Simulation summary

- C<sub>2</sub>ClNO (P-1): r2SCAN+D3(BJ) volume 17 Å³/atom
- BaSrZn2Sn2 (P-3m1): r²SCAN volume 30 Å³/atom